cubic tantalum nitride (100) with a cubic FeNi3(100) overlayer was studied in r2SCAN+rVV10, where its work of separation W_sep equals 3.19 J/m2, its minimum atom–atom distance between film and substrate equals 2.18 Å and its interfacial contact potential equals 1.66 eV.
Li2BaMnV2O8 in P-3, #147 was studied in r2SCAN+U, where its E_above_hull equals 0.0 meV atom⁻¹ and its calculated density equals 4.15 g/cc.
Within r2SCAN+rVV10, CaInP in P4/nmm, #129 is found to have a net magnetization of 0.0 μ_B/atom.
Within r2SCAN+rVV10, Y2SnSe in I4_1/amd, #141 is found to have a bare plasma frequency ω_pl of 2.12 eV, a Fermi-surface rms average of v_F of 5.28 ×10⁵ m/s, a bulk resistivity × electron mean free path of 60.3 ×10⁻¹⁶ Ω m², a ħω_p,min of 2.07 eV, a largest intraband plasma frequency of 2.20 eV and a resistivity–mean free path product along the best axis of 55.6 ×10⁻¹⁶ Ω m².
CuMg2GaSe4 in I-42m, #121 was studied in r2SCAN + SOC, where its intrinsic thermopower at 900 K equals -692 μV/K.
Within r2SCAN + SOC, CaMn2Bi2 in P2_1/m, #11 is found to have a MAE per unit volume of 1.53 MJ/m³ and a MAE of 0.63 meV per magnetic atom.
cubic lutetium oxide (110) with a PbFCl-type lanthanum fluorosulfide (001) overlayer was studied in r2SCAN+rVV10, where its work of separation W_sep equals 0.88 J/m2, its minimum atom–atom distance between film and substrate equals 2.13 Å and its dipole-induced potential shift at the interface equals 1.76 eV.
Within HISS, Mo3Si4Ge2 in C2, #5 is found to have a CBM effective mass of 0.44 m_e.
Ga2AlIn2As5 in R3m, #160 was studied in DFT-PBEsol, where its volume equals 25 Å³ per atom.
CsV2AsO8 in P-3 was studied in DFT-r2SCAN, where its average Bader charge of Cs equals 0.92 e, its average Bader charge of V equals 2.28 e, its average Bader charge of As equals 3.00 e and its average Bader charge of O equals -1.06 e.
Sc2N in R-3m, #166 was studied in DFT-r2SCAN, where its calculated density equals 3.60 g/cc, its energy above the convex hull of competing phases equals 49 meV atom⁻¹, its cohesive energy of the solid equals 5.70 eV/atom and its electronic DOS g(E_F) equals 0.74 per eV per atom.
The Va_{Si} defect in beta-Y2Si2O7 was studied in r2SCAN with HSE06 band edges (remark: further charges may be stable), where its ZPL for capture of a valence-band hole (initial charge state -4) equals 3.51 eV, its reorganisation energy λ for hole capture by a centre of charge -4 equals 0.95 eV, its mean energy of the phonons coupled to hole capture by a centre of charge -4 equals 42 meV, its S (Huang–Rhys, lower bound) for h⁺ capture at q = -4 equals 22.6, its crossing-point barrier for nonradiative multiphonon hole capture by the center in charge state -4 equals 1.74 eV and its photoluminescence peak energy for radiative recombination of a valence-band hole with the defect in charge state -4 equals 2.56 eV.
FrCuAs in C2/m was studied in TM, where its average DOS within approximately ±0.2 eV of the Fermi level equals 0.653 states/eV per atom.
Within DFT-r2SCAN, Mg5AgAu2 in Pbam, #55 is found to have an Ag 4d contribution to N(E_F) in states per eV per Ag atom of 0.023 and an Au 5d contribution to N(E_F) in states per eV per Au atom of 0.038.
NaBa2Nb5O15 in P4bm, #100 was studied in DFT-r2SCAN, where its calculated density equals 5.27 g/cc, its energy above the convex hull of competing phases equals 12 meV atom⁻¹ and its cohesive energy of the solid equals 6.50 eV/atom. Experiment gives NaBa2Nb5O15 (tungsten bronze, orthorhombic, Cmm2) a density of 5.4 g/cm³.
Within revTPSS, Mg2STe in R3m, #160 is found to have a computed minimum direct band gap of 1.689 eV.
Within DFT-r2SCAN, YPd7Si2 in I4/mmm is found to have a rigidity modulus of 51.7 GPa, a Young's modulus E of 140 GPa, a Poisson ratio of 0.35, a calculated density of 9.21 g/cc, a bulk modulus of 158 GPa and an A^U of 0.88.
Within r2SCAN+U shifted to the HSE06 gap, GdMn2O5 in Pbam is found to have a direct absorption edge (α = 1 μm⁻¹) of 3.38 eV, a computed onset energy in excess of the band gap E_g of 0.30 eV, a direct absorption edge (α = 10 μm⁻¹) of 3.70 eV, an α_dir(589 nm) of 0.00 per μm and a photovoltaic efficiency limit of a 0.5 μm film from direct optical transitions of 2.1 %.
AgSb2F11 in I4/mcm was studied in r2SCAN shifted to the HSE06 gap, where its direct absorption edge (α = 1 μm⁻¹) equals 4.10 eV, its computed onset energy in excess of the band gap E_g equals 0.44 eV, its direct absorption edge (α = 10 μm⁻¹) equals 5.25 eV, its α_dir(589 nm) equals 0.00 per μm and its photovoltaic efficiency limit of a 0.5 μm film from direct optical transitions equals 0.0 %.
Within r2SCAN+rVV10, HgP2 in P-3m1, #164 is found to have a hole eff. mass (ab plane) of 0.27 m_e and an effective hole mass along the crystallographic c axis of 0.17 m_e.
Within r2SCAN+rVV10 with HSE06 band edges, F-43m CdSe(110) on Fd-3m Mg2GeO4(110) is found to have a VBO (film − the substrate) of 1.99 eV and a CBO (film − the substrate) of -1.87 eV.
Sr2Mn2O5 in Pbam, #55 was studied in r2SCAN+U and HSE06, where its centre of the most intense infrared absorption band equals 563 cm⁻¹, its absolute infrared intensity of the most intense band equals 2200 km/mol, its sum of IR intensities equals 8521 km/mol and its ω_LO,max equals 768 cm⁻¹.
V3PtN in C2/m, #12 was studied in DFT-r2SCAN, where its average Bader volume per V atom equals 10.2 Å3, its average Bader volume per Pt atom equals 19.9 Å3 and its average Bader volume per N atom equals 9.3 Å3.
The S_{i} defect in ZnBe3O4 in I-42m, #121 was studied in DFT-r2SCAN, where its S–host binding energy for a single guest atom equals -6.40 eV, its volume occupied by a single inserted S atom equals 23.2 Å3 and its net cell magnetic moment change ΔM for one added S atom equals 0.00 μ_B.
Ca2CuWO6 in P2_1/c, #14 was studied in r2SCAN+U, where its average Bader volume per Ca atom equals 11.3 Å3, its average Bader volume per Cu atom equals 8.9 Å3, its average Bader volume per W atom equals 8.4 Å3 and its average Bader volume per O atom equals 12.7 Å3.
Within DFT-r2SCAN, the Ti6C5(10-1) surface in C2/m, #12 (Ti termination above Ti4C5) is found to have an E_vac − E_F of 3.9 eV.
Sr2CrWO6 in I4/mmm, #139 was studied in r2SCAN+U, where its formation energy per atom equals -2.8 eV/atom.
CH6MnN10 in P2_1/c, #14 was studied in DFT-r2SCAN, where its mean Mn spin moment together with the spin it induces in its surroundings equals 4.9 μ_B.
MgGa4Al3 in Pmma, #51 was studied in DFT-r2SCAN, where its computed band-gap energy equals 0.0 eV.
Within DFT-r2SCAN, monoclinic Ca2Nb2O7 (at a temperature of 300 K) is found to have a median free path ℓ of the phonons that carry heat of 21 nm, a median group speed of heat-conducting phonon modes of 3.3 km s⁻¹ and a median relaxation time of heat-carrying phonons of 5.3 ps.
Within r2SCAN with HSE06 band edges, the Sm_{Ba} defect in BaGeTeO6 in P312, #149 is found to have a number of unpaired electrons outside 4f shells in charge state +1 of 0.00, a number of unpaired electrons outside 4f shells in charge state 0 of 1 and a number of unpaired electrons outside 4f shells in charge state -1 of 0.00.
Hole carriers in WMo3Se4S4 in P3m1, #156 was studied in HSE06 + SOC, where its Seebeck coefficient (1e+18 cm⁻³ doping, 900 K) equals 430 μV/K, its Seebeck coefficient (1e+19 cm⁻³ doping, 900 K) equals 461 μV/K, its Seebeck coefficient (1e+20 cm⁻³ doping, 900 K) equals 271 μV/K and its Seebeck coefficient (1e+21 cm⁻³ doping, 900 K) equals 113 μV/K.